First-principles data

| Formula | Symmetry | Method | Remark | Result |
|---|---|---|---|---|
| rutile-type tungsten dioxide | - | PBE | - | volume of the conventional unit cell 67.77 Å³; number of formula units Z 2; volume per atom 11.29 Å³ |
| cesium potassium plutonium chloride Cs4KPu3Cl12 | Im-3m | r²SCAN+rVV10 | - | volume of the conventional unit cell (Z = 2) 1404 Å³; volume per atom 35.09 Å³ |
| Pb2TeCl2 | P-3m1 | r²SCAN+rVV10 | - | volume of the conventional unit cell 154.6 Å³; number of formula units Z 1 |
| Mg3Pt2Hg | P4/mmm | r²SCAN | - | volume of the conventional unit cell 102.7 Å³; number of formula units Z 1 |
| potassium zinc antimonide K4ZnSb2 | R-3m | HSE06 | - | volume of the conventional unit cell (hexagonal axes, Z = 3) 914.2 Å³ |
| MgHg2Be2ZnS6 | Cm | r²SCAN | - | volume of the conventional unit cell 479.2 Å³; number of formula units Z 2; volume per atom 19.97 Å³ |
| TiCrN | P4/nmm | PET-OMat-S (machine-learned potential) | - | volume of the conventional unit cell (6 atoms) 62.88 Å³ |
| intermetallic Mn5Ga | Cmmm | MACE-MPA-0 (machine-learned potential) | doubtful: it relaxed to a cell whose proportions differ from the given one's by over 8% | volume of the conventional unit cell (12 atoms) 142.0 Å³ |
| titanium(III) chloride | Immm | r²SCAN+rVV10 | - | volume of the conventional unit cell 180.9 Å³; number of atoms in the cell 8; volume per atom 22.61 Å³ |
| zinc germanium nitride | R3m | vdW-DF-cx | - | volume of the conventional unit cell (hexagonal axes) 141.8 Å³; number of atoms in the cell 12 |
| potassium platinum phosphide K2PtP2 | Cmcm | SCAN+rVV10 | - | volume of the conventional unit cell 511.7 Å³; number of formula units Z 4 |
| BaSc2HfO6 | P4/mmm | MACE-MPA-0 (machine-learned potential) | - | volume of the conventional unit cell 133.1 Å³; number of formula units Z 1; volume per atom 13.31 Å³ |
| lutetia | P-3m1 | PBEsol | - | volume of the conventional unit cell (5 atoms) 60.86 Å³ |
| lithium zinc nitride Li14Zn12N13 | P1 | r²SCAN | - | volume of the conventional unit cell 371.3 Å³; number of atoms in the cell 39; volume per atom 9.520 Å³ |
| GdSi3N5 | P212121 | r²SCAN | - | volume of the conventional unit cell 411.1 Å³; number of formula units Z 4 |
| palladium cadmium phosphide Pd5CdP | P4/mmm | r²SCAN | - | volume of the conventional unit cell 108.4 Å³; number of formula units Z 1 |
| rock-salt cesium chloride | - | PBEsol | - | volume of the conventional unit cell 326.9 Å³; number of atoms in the cell 8 |
| Sc3BiO4Se2 | Amm2 | PBE | - | volume of the conventional unit cell (Z = 2) 324.1 Å³ |
| mercury zinc telluride HgZnTe2 | P3m1 | PET-MAD-S 1.6 (machine-learned potential) | - | volume of the conventional unit cell 127.6 Å³; number of formula units Z 1 |
| CaPdCu2Zn2 | Amm2 | r²SCAN | - | volume of the conventional unit cell (12 atoms) 194.8 Å³ |
| gallium tantalum niobium oxide Ga4Ta3NbO16 | C2 | HSE06 | - | volume of the conventional unit cell 509.3 Å³; number of atoms in the cell 48; volume per atom 10.61 Å³ |
| rhenium osmium carbide Re2OsC | P-6m2 | PBEsol | - | volume of the conventional unit cell (Z = 1) 48.16 Å³ |
| K5NaHg3PbSn2 | Amm2 | r²SCAN+rVV10 | - | volume of the conventional unit cell (Z = 4) 1698 Å³; volume per atom 35.37 Å³ |
| MgGa2GeN4 | Pmn21 | r²SCAN+rVV10 | - | volume of the conventional unit cell 183.5 Å³; number of formula units Z 2 |